Simulation summary

HSE06 hybrid DFT predicts that Ba2CuP2O8 (space group C2/m) (remark: not the ground state) has a volume of the unit cell of 418.6 Å³ and a number of atoms in the cell of 26. r2SCAN+rVV10 gives CoPtCu2Au7O2 (space group P3m1) a volume of the unit cell of 186.8 Å³, a number of formula units Z of 1 and a volume per atom of 14.37 Å³. HSE06 hybrid DFT predicts that LiAg4H5 (space group I4/m) has a volume of the unit cell (Z = 2) of 222.4 Å³. PET-OMAD-S (machine-learned potential) gives HfZrZnIn (space group I4/mmm) a volume of the unit cell of 308.7 Å³, a number of formula units Z of 4 and a volume per atom of 19.29 Å³.